Simulation summary

When WAg (P4/nmm) is calculated with HSE06 hybrid DFT, the unit cell volume (Z = 4) is 135.2 Å³.
We ran r²SCAN+rVV10 on Rb4KTl3I8 (R-3m) and found that its unit cell volume (hexagonal axes, 48 atoms) is 2182 Å³ and its volume per atom is 45.46 Å³.
We ran GFN1-xTB (tight binding) on As6Ga5In (No. 156) and found that its unit cell volume (12 atoms) is 291.0 Å³ and its volume per atom is 24.25 Å³.
We ran r²SCAN+U on O13Pb3Tc2W2 (No. 1) and found that its unit cell volume (Z = 1) is 285.8 Å³.